Simulation summary

compound, symmetry, theory, remark, magnetic moment per formula unit [μB]
KInO, "C2/m, no. 12", optB86b-vdW, -, 0.00
NiCo5Ge3, "P63/mcm, no. 193", MS-B86bl, "doubtful: the run may have ended in a false, metastable or unconverged electronic or spin state; another spin order may be lower", 2.27
Zr2Fe3Ge, P63/mmc, DFT (r2SCAN), -, 4.58
K5ScO4, "Pmmn, no. 59", DFT (r2SCAN), -, 0.00
NiIrPt2, "R3m, no. 160", DFT (r2SCAN), -, 0.00
H2SCl2O4, "Cm, no. 8", PBE+D3, -, 0.00
calcium carbodiimide, "R-3m, no. 166", r²SCAN+rVV10, -, 0.00
CoPtNi4, "Cmmm, no. 65", hybrid DFT (HSE06), doubtful: the cell isn't fully relaxed, 6.08
Ca4V3O7, "Immm, no. 71", r²SCAN+U, -, 0.00
CuAl2SiTe6, P21, r²SCAN+rVV10, -, 0.00
Co3Pt2PdNi2, "Pmmm, no. 47", DFT (r2SCAN), another spin order may be lower, 8.77
Cs2AgSbF11, "P1, no. 1", DFT (r2SCAN), the magnetic order is undecided, 1.00
Ag2ZnSnTe4, I-4, DFT (r2SCAN), -, 0.00
Si35BC35N, "P31m, no. 157", DFT (r2SCAN), -, 0.00
MnNiAg2, "P4/mmm, no. 123", DFT-PBEsol, another spin order may be lower, 4.23
beta-tin difluoride, "P212121, no. 19", rev-vdW-DF2, -, 0.00
LuScAs2, R-3m, DFT (r2SCAN), -, 0.00
VMo3Se5Te3, P3m1, optB88-vdW, another spin order may be lower, 1.01
Gd5CuSb3, "P63/mcm, no. 193", DFT-PBE, -, 37.67
Ti3NbGa2, "P4/mmm, no. 123", DFT (r2SCAN), -, 0.76
TiMnCoPt, "Pmmm, no. 47", DFT (r2SCAN), -, 4.14
Zr9Al8C6, "P-3, no. 147", DFT (r2SCAN), -, 0.00
Cs3Ag3Bi2, "Cmcm, no. 63", r²SCAN+rVV10, -, 0.00
BeH2B2O5, P21, DFT-PBE, -, 0.00
Cs2SrSnI6, "C2/m, no. 12", DFT (r2SCAN), -, 0.00
wolframite-type manganese(II) molybdate, "P2/c, no. 13", DFT (r2SCAN), -, 0.00
Fe4CoAl2, "R-3m, no. 166", DFT (r2SCAN), -, 10.01
Sc4RhIn, "P4/mmm, no. 123", DFT-PBEsol, another spin order may be lower, 1.59
CuZnO2, "I-42d, no. 122", AM05, doubtful: the smearing may have much effect on the result, 0.16
Ca6RhCu5As6, "P-62m, no. 189", hybrid DFT (HSE06), -, 0.00
Li3CuCl6, "R3, no. 146", hybrid DFT (HSE06), another spin order may be lower, 2.0
Na2B4N5H, "Pnma, no. 62", DFT (r2SCAN), -, 0.00